Computed values

Crystal  Space group  Functional  Result
Hf2O  #58  the RPA on formation and cohesion (on r²SCAN's orbitals)  E_coh (RPA) 6.87 eV atom⁻¹; compound formation energy from RPA total energies -1.83 eV atom⁻¹
YZrNi2Si2  #31  the RPA on formation and cohesion (on r²SCAN's orbitals)  E_coh (RPA) 5.42 eV atom⁻¹
HfZr3O8  #121  the RPA on formation and cohesion (on r²SCAN's orbitals)  E_coh (RPA) 7.33 eV atom⁻¹